Simulation summary

At the DFT-r2SCAN level, rhombohedral Zr3N2 [R-3c] shows an E_form of -1.58 eV/atom.
According to r²SCAN+U+rVV10, monoclinic Cu2Ge3O8 [C2/m] has a shear elastic modulus of 80 GPa and a modulus of elasticity of 207 GPa.
According to DFT-r2SCAN, orthorhombic ordered Sr0.5Ca0.5Ge [Pmc2_1] has a real relative permittivity (n² − k²) at 633 nm of 18 and an imaginary permittivity ε″ at 633 nm of 10.
At the DFT-HSE06 level, a missing In atom (VIn) in 3R-InAgO2 shows a trap level Et − Ev (3-/2-) of 1.08 eV and a trap depth Ec − Et (3-/2-) of 0.54 eV.
According to DFT-r2SCAN, orthorhombic GaZn4Cu3 [Pmma] has a calculated bandgap energy of 0.00 eV.
At the DFT-HSE06 level, orthorhombic Ta5KO13 [Pbcm] shows a calculated minimum vertical gap between the valence and conduction bands of 4.85 eV, a calculated energy gap including spin-orbit interaction of 4.79 eV and a calculated minimum vertical band gap in the presence of SOC of 4.81 eV.
According to r²SCAN+U, orthorhombic MnSO4 [Pmn2_1] (at 600 K) has a 100 × F_cubic/F_harmonic at classical thermal displacements of 19, a % of heat-carrying phonon scattering from 4ph processes of 22 and a percent of lattice heat conduction due to interband phonon tunneling of 30.
At the DFT-PBEsol level, the (110) surface of Mo(N3)3 [Pm-3m] shows a specific surface energy of 0.08 J m-2.
At the DFT-r2SCAN level, tetragonal CrBaS2 [P4/nmm] shows a density of electronic states g(E) within roughly 0.2 eV on either side of the Fermi level of 0.157 states/eV per atom, a spin polarization ratio near the Fermi energy of 99.98 % and a max. atomic spin moment ms of 3.485 μB.
According to r²SCAN and HSE06, BaCr2S4 [Pmmn] has a frequency of the strongest IR mode of 300 cm-1, an intensity of the strongest IR band of 433 km/mol, a combined IR intensity of all vibrational modes of 2330 km/mol and a maximum polar LO phonon wavenumber of 374 cm-1.
According to DFT-PBEsol, monoclinic V2CaO6 [C2/m] has a cell volume per atom of 14.5 Å³ per atom.
According to r²SCAN with HSE06 band edges, F at the O position (FO) in sillenite Bi12GeO20 (site 8c at 0.3 0.3 0.3, in the growth that favours it most) has a formation energy E_f of the defect with charge +1 for a Fermi level at the top of the valence band of -1.96 eV and a formation energy E_f of the defect with charge -1 for a Fermi level at the top of the valence band of 4.69 eV.
At the DFT-r2SCAN level, tetragonal AuCu9Pt2 [P4/mmm] shows an intensity reflection coefficient at 450 nm of 59 %, an intensity reflection coefficient at 550 nm of 63 %, an intensity reflection coefficient at 633 nm of 68 % and an intensity reflection coefficient at 650 nm of 69 %.
Measurements on unstrained Ca2GeO4 (K2NiF4 type, I4/mmm) find a = 3.7, c = 11.88 Å (298 K, X-ray powder diffraction) and a density of 4.42 g/cm³ (298 K, X-ray density, X-ray powder diffraction). At the DFT-HSE06 level, K2NiF4-type Ca2GeO4 (+0.75% biaxial strain in the (100) plane) shows a c-axis length of 11.81 angstrom, a ρ_calc of 4.363 g/cc, an average distance from each atom to its closest neighbor of 1.995 angstrom, a shortest Ca–neighbor distance in the first coordination shell of 2.289 angstrom, a longest Ca bond length in the first coordination shell of 2.649 angstrom and an ε⊥ (normal to the (100) plane) of -0.480 %.
At the DFT-r2SCAN level, trigonal PtZnSbO6 [P-31c] shows a (ρλ)_max (worst transport axis) of 47.5 ×10⁻¹⁶ Ω m² and a transport spin polarisation of -98 %.
At the r²SCAN+rVV10 level, tetragonal HgCuAgGeTe4 [I-4] shows a stiffness coefficient c11 of 66.6 GPa, a stiffness coefficient c12 of 43.0 GPa, a stiffness coefficient c13 of 43.8 GPa, a stiffness coefficient c33 of 60.7 GPa, a stiffness coefficient c44 of 25.1 GPa and a stiffness coefficient c66 of 23.6 GPa.
According to DFT-r2SCAN, rhombohedral PdGeF6 [R-3] has a number of 2p electrons per fluorine atom in filled states of 5.6 and a band center ε_2p − E_VBM of occupied F states of -3.43 eV.
At the r²SCAN+rVV10 with HSE06 band edges level, Sn at the Bi position (SnBi) in monoclinic BiAc2Rb3S6 [C2/m] shows a trap level Et − Ev (0/+) of 1.49 eV, a trap depth Ec − Et (0/+) of 2.27 eV, a trap level Et − Ev (-/0) of 1.62 eV and a trap depth Ec − Et (-/0) of 2.14 eV.
According to r²SCAN+rVV10, Ag8Hg3AuGe4Te8S8 [P1] has a shear elastic modulus of 12 GPa and a modulus of elasticity of 34 GPa.
According to DFT-r2SCAN, BaNi2Sn2 [C2/m] has a DOS at the Fermi level of 0.45 per eV per atom.
At the DFT-r2SCAN level, tetragonal BiAu2Y5 [I4/mcm] shows a PDOS(EF) of yttrium 4d orbitals per eV per atom of Y of 1.01, a PDOS(EF) of gold 5d orbitals per eV per atom of Au of 0.076, a PDOS(EF) of bismuth 6s orbitals per eV per atom of Bi of 0.015 and a PDOS(EF) of bismuth 6p orbitals per eV per atom of Bi of 0.19.
At the DFT-HSE06 level, Sn on In's site next to Zn on Ga's site in InGaZnO4 [P2/m] (an ordered alloy) shows an E_bind (energy released on pairing) for Sn_In• + Zn_Ga× → (Sn_In–Zn_Ga)• of 0.07 eV and an E_bind (energy released on pairing) for Sn_In• + Zn_Ga′ → (Sn_In–Zn_Ga)× of 0.32 eV.
According to DFT-r2SCAN, tetragonal Mn5CrTi4 [P4/mmm] has a lightness (L*) of 73, a CIELAB a* of 2, a b* of -1 and a C*ab of 2.
At the DFT-r2SCAN level, monoclinic HfBaGe2O7 [C2] shows a maximum polar LO phonon wavenumber of 872 cm-1.